Simulation summary

crystal  symmetry  theory  result
BiUTe  P4/nmm  HSE06 hybrid DFT  theoretical band gap 0.00 eV
MgAl2Te2Se2  C2  r2SCAN meta-GGA  powder d 14.3 pm/V; largest d with pump and harmonic polarised alike 21.0 pm/V; Miller ratio 0.138 pm/V